Simulation summary

At the r2SCAN+U+rVV10 level, TlTi2Cl6 [C2/m] shows a Ti-projected spin moment magnitude from a calculation with spin-orbit coupling of 1.19 μ_B and a total spin magnetic moment with spin-orbit coupling of 3.00 μB per formula unit. According to DFT-r2SCAN, orthorhombic yttrium monosilicide [#63] has an ε1 at 633 nm of 5.6 and an ε″(633 nm) of 13. At the r2SCAN+rVV10 level, triclinic La2TiWS6 [#1] shows a ΔHf of -1.8 eV atom⁻¹. According to r2SCAN+rVV10, CuGa5Te8 [P-42m] (at 600 K) has a κL of 2.3 W m-1 K-1, an isotopically pure κph of 2.3 W m-1 K-1, a lattice thermal conductivity κL for 100 nm grains of 1.6 W m-1 K-1, a thermal diffusivity α (lattice only) of 1.6 mm²/s, a volumetric heat capacity at constant volume of 1.38 MJ/(m³ K) and a specific-heat-weighted anharmonic phonon linewidth in percent of frequency of 2.9. According to r2SCAN + SOC, holes in Ta2O5 [C2] has a thermoelectric power at 300 K and a carrier density of 1e+18 cm⁻³ of 563 uV/K, a thermoelectric power at 300 K and a carrier density of 1e+19 cm⁻³ of 366 uV/K, a thermoelectric power at 300 K and a carrier density of 1e+20 cm⁻³ of 184 uV/K and a thermoelectric power at 300 K and a carrier density of 1e+21 cm⁻³ of 82 uV/K. At the DFT-r2SCAN level, trigonal Zr2TaFe6 [#164] shows an ω_max(Γ) without LO-TO splitting of 359 cm-1. At the r2SCAN+rVV10 level, monoclinic La5Se5S [#12] shows a volume-normalised absorption cross-section of a small spherical particle in water over 400–700 nm of 8.7 μm²/μm³ and a volume-normalised absorption cross-section of a small spherical particle in water over 700–1350 nm of 25 μm²/μm³. At the DFT (LDA) level, tetragonal Zr2Sn [#140] shows an atomic volume of 22 Å^3/atom. At the DFT-r2SCAN level, hexagonal YTi5 [#189] shows a magnetization M of 0.0 Bohr magnetons per atom. At the DFT-r2SCAN level, tetragonal Ta4Ru5Ge [#123] shows a mean Bader atomic volume of tantalum of 13.4 Å³, a mean Bader atomic volume of ruthenium of 17.4 Å³ and a mean Bader atomic volume of germanium of 12.6 Å³. At the r2SCAN+rVV10 level, P-3m1 Ti2O(0001) on F-43m AlSb(110), fit 3 shows a closest atomic contact across the interface of 2.67 Å and an interfacial dipole of 0.492 eV. At the r2SCAN+rVV10 level, orthorhombic Cs2CoRhS4 [#70] shows an energy offset ΔE to the next same-spin valence band of 0.00 eV.